Calculated properties

When rhombohedral lithium thioindate in R-3m is calculated with TM, the m_e* is 0.47 m_0.

When hexagonal Y4C2BiSb in P-6m2 is calculated with r2SCAN meta-GGA, the B_0 is 87 GPa.

When Mg2ScCr3Se8 in R-3m is calculated with r2SCAN meta-GGA, the G-modulus is 26.4 GPa, the elastic modulus (E) is 70.1 GPa, the Poisson's coefficient ν is 0.33, the mass per unit volume is 4.60 g/cm^3, the bulk modulus B is 68.0 GPa and the universal elastic anisotropy index is 0.75.

When rhombohedral K7(O2)6Cl in R-3 is calculated with r2SCAN meta-GGA, the V/N is 17.2 Å³ per atom.

When a (20-1)-oriented surface of monoclinic vanadium rhenium oxide (VReO4) in C2/m is calculated with r2SCAN meta-GGA, the surface energy per unit area is 1.08 J/m^2.

We ran r2SCAN meta-GGA on orthorhombic niobium gallium nitride (Nb4Ga2N) in Pbam and found that its real part of the dielectric constant at a wavelength of 633 nm is 7.8 and its imaginary dielectric function ε_2(633 nm) is 25.

We ran r2SCAN meta-GGA on orthorhombic molybdenum nickel boride (MoNiB) in Pnma and found that its ħω_p is 3.02 eV, its rms band velocity at the Fermi level is 2.43 ×10⁵ m/s, its product of resistivity and mean free path is 14.3 ×10⁻¹⁶ Ω m², its ω_p,min is 3.01 eV, its largest principal plasma frequency is 3.03 eV and its product of bulk resistivity and mean free path (ρ_0λ) along the optimal axis is 13.7 ×10⁻¹⁶ Ω m².

When a gallium antimonide/In0.0625Al0.8125Ga0.125Sb heterostructure, (001) orientation, at the in-plane lattice constant of GaSb is calculated with HSE06 with spin–orbit coupling, the conduction band step from GaSb to In0.0625Al0.8125Ga0.125Sb is 0.416 eV, the valence band step from In0.0625Al0.8125Ga0.125Sb to GaSb is 0.335 eV, the theoretical band gap E_g of GaSb is 0.589 eV and the theoretical band gap E_g of In0.0625Al0.8125Ga0.125Sb is 1.340 eV.